Q: What does VASP (PBE, k-mesh) give for the charge-neutral SV defect in zinc-blende SiC?
A: The ZPL position is 0.5562 eV, the electron–phonon coupling strength (Huang–Rhys factor S) is 2.27 and the spontaneous emission lifetime is 639 ns.